First-principles data

GFN1-xTB (tight binding) run on SnSi₇Ge₈ in P4̄m2 finished: volume of the unit cell = 378.7 Å³, number of formula units Z = 1
optPBE-vdW run on Ti₄RuZn in P4/mmm finished: volume of the unit cell (6 atoms) = 95.50 Å³, volume per atom = 15.92 Å³
DFT (r2SCAN) run on MoTlCl₆ in Fm3̄m finished: volume of the unit cell = 1325 Å³, number of formula units Z = 4
r2SCAN+rVV10 run on Cs₂Pd₂Au in R3̄m finished: volume of the unit cell (hexagonal axes, Z = 3) = 599.4 Å³